{"formula": "Zr8N7", "sg": "C2/m", "xc": "r2SCAN", "magnetic moment [μB per formula unit]": 0.00}
{"formula": "O7 Te3", "sg": "C2, #5", "xc": "r2SCAN", "magnetic moment [μB per formula unit]": 0.00}
{"formula": "BaYb2Se4", "sg": "Pnma", "xc": "r²SCAN+rVV10", "magnetic moment [μB per formula unit]": 0.00}
{"formula": "O3 Ra1 Ti1", "sg": "P4mm, #99", "xc": "r²SCANh", "magnetic moment [μB per formula unit]": 0.00}
{"formula": "Ac1 Ni1 Si2", "sg": "Cmcm, #63", "xc": "r2SCAN", "magnetic moment [μB per formula unit]": 0.00}
{"formula": "Co1 La2 Ni1 O6", "sg": "R-3, #148", "xc": "r²SCAN+SOC", "magnetic moment [μB per formula unit]": 2.87}
{"formula": "S2 Se14 Tl1 V8", "sg": "Pm, #6", "xc": "r2SCAN", "remark": "the magnetic order is undecided", "magnetic moment [μB per formula unit]": 9.63}
{"formula": "CaAgSF", "sg": "R-3m", "xc": "r²SCAN+rVV10", "magnetic moment [μB per formula unit]": 0.00}